DFT results

C₄NZr₅ (space group R-3m, rhombohedral) / r2SCAN, harmonic, at constant volume / molar heat capacity at constant volume at 298 K (harmonic, r²SCAN) 189 J/(mol K)
Be₂Co₃V (space group Cmcm, orthorhombic) / r2SCAN, harmonic, at constant volume / molar heat capacity at constant volume at 298 K (harmonic, r²SCAN) 120.6 J/(mol K)
Ag₂CsSSe₃V (space group C2, monoclinic) / r2SCAN+rVV10, harmonic, at constant volume / molar heat capacity at constant volume at 298 K (harmonic, r²SCAN) 188.0 J/(mol K)
Ti5N7 (space group P4/mmm) / r2SCAN, harmonic, at constant volume / molar heat capacity at constant volume at 298 K (harmonic, r²SCAN) 220 J/(mol K)
CPbTi₂ MAX phase / r2SCAN+rVV10, harmonic, at constant volume / molar heat capacity at constant volume at 298 K (harmonic, r²SCAN) 82.4 J/(mol K)
ScOBr (scandium oxide bromide) (space group R-3m, rhombohedral) / r2SCAN+D4, harmonic, at constant volume / molar heat capacity at constant volume at 298 K (harmonic, r²SCAN) 63.0 J/(mol K)
B₈DyNi₂Pa (space group I4/mmm, tetragonal) / r2SCAN, harmonic, at constant volume / molar heat capacity at constant volume at 298 K (harmonic, r²SCAN) 197 J/(mol K)
La8Rh5Cu (space group I-4) / r2SCAN, harmonic, at constant volume / molar heat capacity at constant volume at 298 K (harmonic, r²SCAN) 344 J/(mol K)